{"formula": "ordered Hf0.25Zr0.75O2", "sg": "C2/c, No. 15", "xc": "GGA-PBEsol", "cell volume V (48 atoms) [Å³]": 529.0}
{"formula": "HfV5Nb2Co4", "sg": "I4/mmm, No. 139", "xc": "r2SCAN meta-GGA", "remark": "doubtful", "cell volume V [Å³]": 339.0, "number of formula units Z": 2}
{"formula": "Hf5Al", "sg": "Cmmm, No. 65", "xc": "r²SCAN-L", "cell volume V [Å³]": 251.7, "number of formula units Z": 2, "volume per atom [Å³]": 20.98}
{"formula": "CdIn2SnO4", "sg": "P-3m1, No. 164", "xc": "r²SCAN+rVV10", "cell volume V [Å³]": 134.0, "number of formula units Z": 1, "volume per atom [Å³]": 16.75}
{"formula": "Nd2InNbO7", "sg": "Imma", "xc": "r²SCAN+rVV10", "cell volume V [Å³]": 597.5, "number of formula units Z": 4}
{"formula": "AlB5N4P2", "sg": "P3m1, No. 156", "xc": "rev-vdW-DF2", "cell volume V [Å³]": 138.8, "number of atoms in the cell": 12}
{"formula": "ordered RuNiGe0.75Si1.25", "sg": "Pm, No. 6", "xc": "r2SCAN meta-GGA", "cell volume V [Å³]": 211.1, "number of atoms in the cell": 16}
{"formula": "Rb6Tl3As2P", "sg": "C2, No. 5", "xc": "GGA-PBEsol", "cell volume V [Å³]": 916.6, "number of atoms in the cell": 24}
{"formula": "Ba2PbSrO4", "sg": "P4/mmm, No. 123", "xc": "WC", "cell volume V [Å³]": 152.7, "number of formula units Z": 1}
{"formula": "Ra2FeTiO6", "sg": "R-3m, No. 166", "xc": "r2SCAN meta-GGA", "cell volume V (hexagonal axes, 60 atoms) [Å³]": 838.2}
{"formula": "ordered CdSe0.5Te0.5", "sg": "P-3m1, No. 164", "xc": "GGA-PBEsol", "cell volume V (12 atoms) [Å³]": 296.0}
{"formula": "VFe2Zn3", "sg": "P4/mmm, No. 123", "xc": "GGA-PBEsol", "cell volume V [Å³]": 74.16, "number of atoms in the cell": 6, "volume per atom [Å³]": 12.36}
{"formula": "InSbSe2", "sg": "R3m", "xc": "r2SCAN meta-GGA", "cell volume V (hexagonal axes) [Å³]": 349.0, "number of formula units Z": 3}
{"formula": "Ac2TlGe2", "sg": "P4/mbm, No. 127", "xc": "r2SCAN meta-GGA", "cell volume V (Z = 2) [Å³]": 299.9}
{"formula": "LaThC2", "sg": "R-3m, No. 166", "xc": "r²SCAN+rVV10", "cell volume V (hexagonal axes) [Å³]": 230.6, "number of atoms in the cell": 12}
{"formula": "BaHfS2", "sg": "R3m, No. 160", "xc": "MACE-MPA-0 (machine-learned potential)", "cell volume V (hexagonal axes, Z = 3) [Å³]": 369.1}
{"formula": "YMnAu4", "sg": "P4/mmm", "xc": "r2SCAN meta-GGA", "cell volume V (6 atoms) [Å³]": 113.6, "volume per atom [Å³]": 18.94}
{"formula": "TaBiV2O10", "sg": "Amm2, No. 38", "xc": "r2SCAN meta-GGA", "cell volume V [Å³]": 442.0, "number of formula units Z": 2, "volume per atom [Å³]": 15.78}
{"formula": "VW3", "sg": "Pm-3n, No. 223", "xc": "r2SCAN meta-GGA", "cell volume V [Å³]": 123.5, "number of atoms in the cell": 8}
{"formula": "AlPb2NbO6", "sg": "Pmm2", "xc": "r2SCAN meta-GGA", "cell volume V [Å³]": 123.1, "number of formula units Z": 1}
{"formula": "CsCl-type CsI", "xc": "r²SCAN+rVV10", "cell volume V [Å³]": 93.36, "number of formula units Z": 1}
{"formula": "NiTe", "sg": "R-3m", "xc": "r²SCAN+rVV10", "cell volume V (hexagonal axes, Z = 6) [Å³]": 251.9, "volume per atom [Å³]": 20.99}
{"formula": "A15 Nb3Ga", "sg": "Pm-3n, No. 223", "xc": "PET-MAD-S 1.6 (machine-learned potential)", "cell volume V (Z = 2) [Å³]": 139.0}
{"formula": "rock-salt YSb", "xc": "MS2", "cell volume V (Z = 4) [Å³]": 234.1}
{"formula": "LaRu2AlInB", "sg": "P4mm, No. 99", "xc": "PET-MAD-S 1.6 (machine-learned potential)", "cell volume V [Å³]": 105.1, "number of formula units Z": 1}
{"formula": "Zn3O2S", "sg": "Pmc21", "xc": "r²SCAN+rVV10", "cell volume V [Å³]": 332.4, "number of formula units Z": 4}
{"formula": "Mg6Ir2Rh", "sg": "P-3m1, No. 164", "xc": "HSEsol", "cell volume V [Å³]": 143.7, "number of formula units Z": 1}
{"formula": "Zn2PCl", "sg": "Pna21, No. 33", "xc": "r²SCAN+rVV10", "cell volume V (Z = 4) [Å³]": 345.0}
{"formula": "Au4ZnGe2", "sg": "P4/mmm, No. 123", "xc": "PET-OMat-S (machine-learned potential)", "cell volume V [Å³]": 131.6, "number of formula units Z": 1}
{"formula": "ordered Ge0.625Sn0.375", "sg": "Pmm2, No. 25", "xc": "PET-MAD-S 1.6 (machine-learned potential)", "cell volume V [Å³]": 219.9, "number of atoms in the cell": 8}
{"formula": "Tl2TbBiS4", "sg": "P2/m", "xc": "r²SCAN+rVV10", "cell volume V [Å³]": 210.9, "number of atoms in the cell": 8}
{"formula": "ordered Al0.25In0.5Ga0.25N", "sg": "Pm, No. 6", "xc": "GGA-PBE", "cell volume V (8 atoms) [Å³]": 108.6}